DFT results

Formula & Space group & Method & Result \\
\hline
Cd1 Mg4 O6 Zn1 & No. 12 & r2SCAN & unit-cell volume (24 atoms) 240.7 Å³ \\
Al3 Sn1 Ta2 & No. 69 & PET-MAD-S 1.6 (machine-learned potential) & conventional cell volume (24 atoms) 515.7 Å³; volume per atom 21.49 Å³ \\
CaPd2Ga3 & P6/mmm & BLYP & unit cell volume (Z = 1) 116.1 Å³ \\
Al3 Fe4 & No. 139 & r2SCAN & cell volume (14 atoms) 178.1 Å³; volume per atom 12.72 Å³ \\
Ag1 Gd1 O2 & No. 166 & SevenNet-l3i5 (machine-learned potential) & unit cell volume (hexagonal axes) 213.0 Å³; number of formula units Z 3; volume per atom 17.75 Å³ \\
C1 N4 Si2 & No. 41 & PBEsol & unit-cell volume 374.2 Å³; number of formula units Z 4; volume per atom 13.37 Å³ \\
Br1 Cl1 Fe1 & No. 36 & r2SCAN+U+rVV10 & cell volume V (12 atoms) 282.7 Å³ \\
Al1 Cu1 Hf1 & No. 38 & r2SCAN & conventional cell volume 378.7 Å³; number of formula units Z 8 \\